DFT results

fergusonite LaNbO4 (space group C2/c), (11-1)-oriented surface, terminated by O over La, from the bulk band edges
functional: r²SCAN
surface ionization energy: 5.53 eV

SnSi3CGe3 (space group R3m)
functional: DFT-LDA
density of states within about 0.4 eV of the Fermi level: 0.047 states/eV per atom

ZnGeO3 (space group Pnma)
functional: r²SCAN
electrons per atom (filled shells, O 2p): 5.1
band centre from the valence band top (filled shells, O 2p): -2.80 eV

Tl3Pb2CrSe6 (space group C2/m)
functional: r²SCAN+rVV10
net magnetic moment: 0.16 μB per atom

SrBe2F6 (space group C2/c)
functional: r²SCAN with spin–orbit coupling
valence spin splitting: 0.00 meV
valence spin splitting coefficient α: 0.00 eV Å
conduction spin splitting: 0.00 meV
conduction spin splitting coefficient α: 0.00 eV Å

SrMn2AsP (space group I4mm)
functional: r²SCAN
gap slope with pressure: -44.7 meV/GPa
calculated gap slope with log volume: 2.36 eV
calculated least direct gap slope with log volume: 1.77 eV
log moment slope with log volume: 0.40
hydrostatic bulk modulus: 52.9 GPa

a-HfSiO4 with a Mn3Ti metal gate
functional: r²SCAN
remark: a learned potential made the glass
work function of the parted electrode: 3.573 eV
unrelaxed work of separation: 1.927 J/m²

CaCuP (space group P-6m2)
functional: r²SCAN
shear modulus: 51.8 GPa
Young's modulus: 128 GPa
Poisson ratio: 0.24
density: 4.02 g/cm³
hydrostatic bulk modulus: 78.5 GPa
universal anisotropy index: 0.43

SbOF (space group Pnma)
functional: r²SCAN+rVV10 shifted to the HSE06 gap
refractive index at 589 nm (along a): 2.08
refractive index at 589 nm (along b): 2.23
refractive index at 589 nm (along c): 2.09

CsInZnSe2 (space group Cmme)
functional: r²SCAN+D4
calculated band gap: 0.34 eV

CrHfTe4 (space group P2/m)
functional: r²SCAN+rVV10
exfoliation energy: 20.6 meV/Å²
exfoliation energy without the dispersion term: 4.87 meV/Å²

In3AlAs4 (space group P2/m), on the lattice of In3AlSb4
functional: GGA-PBEsol
mean distance from the As site to its 6 nearest neighbours: 3.000 Å

Nb6VCu (space group I4/mmm)
functional: r²SCAN
log moment slope with log volume: 3.68
hydrostatic bulk modulus: 168 GPa

FeTiSnO6 (space group P-421m)
functional: r²SCAN+U+rVV10
formation energy: -2.18 eV per atom

CsAlBiH (space group P3m1)
functional: SevenNet-l3i5 (machine-learned potential)
bulk modulus: 14 GPa

SrZnAs2O7 (space group P21/c)
functional: r²SCAN
electronic permittivity: 3.07
ionic permittivity: 5.32
refractive index: 1.75
birefringence: 0.019
reflectance below the gap: 0.075
electronic polarisability: 14.8 Å³ per formula unit

DyNiSi2 (space group Cmcm)
functional: r²SCAN
electrons per atom (filled shells, Dy 5d): 2.4
band centre from the Fermi level (filled shells, Dy 5d): -3.01 eV
electrons per atom (filled shells, Ni 3d): 8.9
band centre from the Fermi level (filled shells, Ni 3d): -2.70 eV
electrons per atom (filled shells, Si 3p): 2.9
band centre from the Fermi level (filled shells, Si 3p): -3.84 eV

TiRh5Zn2 (space group I4/mmm)
functional: r²SCAN
permittivity at 633 nm (ε1): -4.0
permittivity at 633 nm (ε2): 40

BaCo2Si (space group Pmmn)
functional: r²SCAN
density: 5.644 g/cm³
mean distance to the nearest neighbour: 2.529 Å
lattice constant a: 4.091 Å
lattice constant b: 6.787 Å
lattice constant c: 6.003 Å
mean distance from the Co site to its 6 nearest neighbours: 2.374 Å

ZrRh (space group Pnma)
functional: r²SCAN
bulk modulus: 167 GPa

HgCdTe2 (space group P-4m2)
functional: r²SCAN+rVV10
elastic constant (C11): 65.3 GPa
elastic constant (C12): 25.9 GPa
elastic constant (C13): 37.8 GPa
elastic constant (C33): 53.0 GPa
elastic constant (C44): 19.6 GPa
elastic constant (C66): 7.7 GPa

CaGe2 on 4H-SiC(000-1)
functional: r²SCAN with HSE06 band edges
remark: this method failed its lab check
electron barrier: 2.92 eV
hole barrier: 0.22 eV

KCuH3 (space group P63/mmc)
functional: PET-OMat-S (machine-learned potential)
remark: without LO-TO splitting
highest zone-center phonon frequency: 1339 cm⁻¹

Ti4AlGeC2 (space group P-6m2)
functional: r²SCAN
field gradient Vzz (Al): -4.46 ×10²¹ V/m²
field gradient's asymmetry (Al): 0.00
quadrupole coupling size (Al): 15.8 MHz
highest NQR line (Al): 4.74 MHz
field gradient Vzz (Ge): -22.1 ×10²¹ V/m²
field gradient's asymmetry (Ge): 0.00

La2Cr2B3 (space group Cmm2)
functional: r²SCAN
net magnetic moment: 0.03 μB per atom

BiMgMnO6 (space group P-1)
functional: r²SCAN
shear modulus: 65.5 GPa
Young's modulus: 168 GPa
Poisson ratio: 0.28
density: 6.31 g/cm³
hydrostatic bulk modulus: 119 GPa
universal anisotropy index: 0.69

Y3BiO6 (space group Cmc21), electron carriers
functional: r²SCAN with spin–orbit coupling
Seebeck coefficient at 300 K (doping 1e+18 per cm³): -508 μV/K
Seebeck coefficient at 300 K (doping 1e+19 per cm³): -313 μV/K
Seebeck coefficient at 300 K (doping 1e+20 per cm³): -137 μV/K
Seebeck coefficient at 300 K (doping 1e+21 per cm³): -38 μV/K

rocksaline MgMoN2
functional: r²SCAN
shear modulus: 202 GPa
Young's modulus: 483 GPa
Poisson ratio: 0.20
density: 6.38 g/cm³
hydrostatic bulk modulus: 263 GPa
universal anisotropy index: 0.08

Gd2AlSiI2 (space group P3m1)
functional: r²SCAN+rVV10
states at the Fermi level per eV per atom of its element (Gd 5d): 0.44
states at the Fermi level per eV per atom of its element (Gd 4f): 0.047
states at the Fermi level per eV per atom of its element (Al 3p): 0.13
states at the Fermi level per eV per atom of its element (Si 3p): 0.13
states at the Fermi level per eV per atom of its element (I 5p): 0.038

Si2Se3S (space group Cm), S vacancy
functional: HSE
transition level above valence band (0/-1): 2.83 eV
transition level below conduction band (0/-1): 0.06 eV

Sr3Ni2Zn2As4 (space group P-3m1)
functional: r²SCAN
spin polarisation of current: -10 %

Cu4TeSeS6 (space group P1)
functional: GGA-PBEsol
remark: doubtful: it relaxed to a cell whose proportions differ from the given one's by over 8%
hole mass (harmonic mean over directions): 0.803 m_e
median energy of the optical transitions: 2.456 eV